Calculated properties

AlN in P42/mnm, O on N's site, in the growth that favours it most by r2SCAN with HSE06 band edges (remark: further charges may be stable) -> charge-state +1 formation energy (EF at the VB maximum) -2.77 eV, charge-state -1 formation energy (EF at the VB maximum) 6.85 eV
tetragonal Sc4Co3Ga in P4/mmm, #123 by r2SCAN -> magnetization M 0.15 μB/atom
trigonal Ag25Bi3O18 in P-3, #147, vacant Bi site, 1b site (0, 0, 0.5) by r2SCAN with HSE06 band edges (remark: further charges may be stable) -> trap level Et − Ev (+1/−1) 0.86 eV, trap depth Ec − Et (+1/−1) 0.23 eV
monoclinic Zn2Sn2As3N in C2, #5, Al substitutional on Zn, assuming phase equilibrium with the bulk decomposition products by r2SCAN with HSE06 band edges (remark: further charges may be stable) -> formation energy for EF in the middle of the band gap 1.93 eV